amorphous Bi63Al24Zn13 oxide was studied in r2SCAN+rVV10 (remark: a learned potential made the glass), where its Cahill–Pohl κ_min at 300 K equals 0.58 W/m-K, its Cahill-Pohl lower limit to the thermal conductivity at high T equals 0.60 W/m-K, its vL equals 3.23 km s⁻¹ and its shear wave velocity equals 1.79 km s⁻¹. Rh4PtZn2Ga (space group P4/mmm) was studied in r²SCAN, where its unscreened free-carrier plasma energy ħω_p equals 4.34 eV, its lowest of the three principal unscreened plasma energies equals 4.20 eV, its plasmonic figure of merit −ε′/ε″ at 633 nm equals 0.23, its absorptance averaged over the solar spectrum in the opaque limit equals 36 %, its VLT (10 nm film) equals 18 % and its width of the hyperbolic region equals 0.00 eV.